La6Rh3Pt (P21/m) was studied in DFT (r2SCAN), where its D(E_F) equals 0.72 per eV per atom. Within DFT (r2SCAN), NiCo4Zr (F-43m) is found to have a D(E_F) of 1.15 per eV per atom.